Calculated properties

Tl₃TaSe₃S (space group #160); r2SCAN+rVV10; in-plane electron effective mass m*ab 0.67 m_0; me*[001] 1.8 m_0
CdBeTe₂ (space group #26); r2SCAN+rVV10; electron effective mass along the b axis 0.18 m_0; electron effective mass along [100] 0.55 m_0; me*[001] 0.80 m_0
C₁₃H₉NO₃ (space group #2); r2SCAN+rVV10; electron effective mass along a direction 9° from [110] 15 m_0; electron effective mass along a direction 6° from [11̄0] 24 m_0
Rb3Tl3CoBr8 (space group R-3m); r2SCAN+U+rVV10; in-plane electron effective mass m*ab 35 m_0; me*[001] 25 m_0
SnS (space group #63); r2SCAN+rVV10; electron effective mass along [100] 0.35 m_0; electron effective mass along the b axis 0.35 m_0; me*[001] 0.88 m_0 [measured: SnS (Pnma): electron mass 0.45 m_e (density-of-states, approximate)]
ZnMn(SeO4)2 (space group I-4m2); r2SCAN+U; in-plane electron effective mass m*ab 0.43 m_0; me*[001] 0.31 m_0
C₁₆H₂₀Cl₂CuN₈O₆ (space group #2); r2SCAN+rVV10; electron effective mass along a direction 17° from [110] 35 m_0
Ca₂CdNpO₆ (space group #146); r2SCAN meta-GGA; in-plane electron effective mass m*ab 4.7 m_0; me*[001] 6.3 m_0
CsTl₂PbBr₅ (space group #71); r2SCAN+rVV10; electron effective mass along [100] 0.14 m_0; electron effective mass along the b axis 0.94 m_0; me*[001] 1.5 m_0
Sm4Ge3S12 (space group R3c); r2SCAN meta-GGA; in-plane electron effective mass m*ab 4.4 m_0; me*[001] 2.2 m_0
C₁₂H₉Cl₃INO (space group #2); r2SCAN+rVV10; electron effective mass along a direction 12° from [11̄1] 3.9 m_0; effective mass of conduction electrons along a direction inclined 23° to the reciprocal lattice vector a* 7.3 m_0; me* at 14° from b 17 m_0
ZnInGaTeS₃ (space group #1); r2SCAN+rVV10; electron effective mass along a direction 9° from [11̄0] 0.20 m_0; electron effective mass along a direction 9° from [111̄] 0.21 m_0; electron effective mass along a direction 14° from [111] 0.29 m_0
C₈H₁₆N₆NiO₄ (space group #14); r2SCAN+rVV10; electron effective mass me* at 2° from c 37 m_0
C₂₄H₁₆N₂ (space group #8); r2SCAN+rVV10; electron effective mass along a direction 18° from [101] 6.0 m_0; electron effective mass along a direction 25° from [101̄] 11 m_0; electron effective mass along the b axis 24 m_0
Ga₂SnF₈ (space group #164); r2SCAN meta-GGA; in-plane electron effective mass m*ab 2.0 m_0; me*[001] 0.50 m_0
MnC₆O₂N₆H₈ (space group #12); r2SCAN+rVV10; effective mass of electrons at an angle of 19° to the normal of the ab plane 14 m_0; electron effective mass along the b axis 21 m_0
Cs₂ZrBr₄F₂ (space group #12); r2SCAN+rVV10; electron effective mass along the b axis 1.1 m_0; electron effective mass along a direction 17° from [101̄] 25 m_0
PbNiF₆ (space group #148); r2SCAN+U; in-plane electron effective mass m*ab 0.80 m_0; me*[001] 0.71 m_0
Li₂CdZnF₆ (space group #146); r2SCAN meta-GGA; in-plane electron effective mass m*ab 0.56 m_0; me*[001] 0.54 m_0
NaPrW₂O₈ (space group #12); r2SCAN meta-GGA; effective mass of conduction electrons along a direction inclined 6° to the reciprocal lattice vector a* 1.3 m_0; electron effective mass me* at 6° from c 2.1 m_0; electron effective mass along the b axis 7.3 m_0
PdSe₂Br₆ (space group #2); r2SCAN+rVV10; electron effective mass me* at 12° from c 0.93 m_0; electron effective mass along a direction 30° from [111] 2.8 m_0; electron effective mass along a direction 14° from [11̄0] 4.4 m_0
LiMnSc4S8 (space group Cm); r2SCAN meta-GGA; conduction-band effective mass at 12° from the a axis 0.68 m_0; effective mass of electrons at an angle of 12° to the normal of the ab plane 1.3 m_0; electron effective mass along the b axis 7.2 m_0
CuScSnTe₃ (space group #63); r2SCAN+rVV10; electron effective mass along the b axis 0.38 m_0; electron effective mass along [100] 0.43 m_0; me*[001] 0.44 m_0
SrPb₃Se₄ (space group #139); r2SCAN+rVV10; in-plane electron effective mass m*ab 0.13 m_0; me*[001] 0.57 m_0